Computed values

CsAg2TcCl8 (P-1) | HSE06 hybrid DFT | theoretical band-gap energy: 0.58 eV
Cu2Se (P4212) | HSE06 hybrid DFT | theoretical band-gap energy: 0.17 eV [expt.: Cu2Se (phase not stated): band gap = 1.2 eV (possibly direct)]
WPtPd (Imm2) | DFT (PBEsol) | theoretical band-gap energy: 0.00 eV
BiFe0.75Al0.25O3 (R3c), random alloy | HSE06 hybrid DFT | theoretical band-gap energy: 3.39 eV
Au2CdGeS4 (I-42m), with the lattice vectors of Ag2CdGeS4 | B1WC | theoretical band-gap energy: 0.36 eV
Ge2Si (P3m1) | CAM-B3LYP | theoretical band-gap energy: 3.63 eV
tin monoxide (SnO) (Cmce) | vdW-DF3-opt2 | theoretical band-gap energy: 1.35 eV [expt.: SnO (P4/nmm): band gap = 0.7 eV]
La2Fe2S5 (Cmc2_1) | HSE06 hybrid DFT | theoretical band-gap energy: 1.85 eV